CsMgAgO2 in Cmme was studied in SevenNet-0 (machine-learned potential), where its volume of the unit cell (20 atoms) equals 406.3 Å³.
MgInZr8Cu2 in I4/mmm was studied in DFT (PBEsol), where its volume of the unit cell equals 486.1 Å³ and its number of atoms in the cell equals 24.
LaTm4OsTe4 in I4/mmm was studied in r²SCAN+rVV10, where its volume of the unit cell (Z = 2) equals 550.4 Å³ and its volume per atom equals 27.52 Å³.
ordered W0.5Mo0.5Te2 in Cm was studied in PBE+D3(BJ), where its volume of the unit cell equals 292.7 Å³ and its number of atoms in the cell equals 12.
Ruddlesden-Popper Ba2ZrO4 was studied in DFT (r2SCAN), where its volume of the unit cell (14 atoms) equals 237.3 Å³.
Within DFT (PBEsol), HfTiSi2S8 in I-4m2 is found to have a volume of the unit cell (24 atoms) of 472.3 Å³.
Within DFT (PBEsol), InGaTe5 in I-4 is found to have a volume of the unit cell (Z = 2) of 443.7 Å³ and a volume per atom of 31.69 Å³.
Within TM, ordered Cs0.5Na0.5CdP in P-3m1 (remark: doubtful: it relaxed to a cell whose proportions differ from the given one's by over 8%) is found to have a volume of the unit cell of 151.5 Å³ and a number of atoms in the cell of 6.
Sr3Bi2S4Te2 in R-3m was studied in rVV10, where its volume of the unit cell (hexagonal axes) equals 994.5 Å³, its number of atoms in the cell equals 33 and its volume per atom equals 30.14 Å³.
Within DFT (r2SCAN), Ir2SiO6 in P2_1 is found to have a volume of the unit cell (Z = 8) of 779.0 Å³.
CaMg2Zn3 in P4/mmm was studied in r²SCAN+SOC, where its volume of the unit cell (Z = 1) equals 116.5 Å³.
InGaZnO4 in R3m was studied in DFT (LDA), where its volume of the unit cell (hexagonal axes, 21 atoms) equals 240.7 Å³.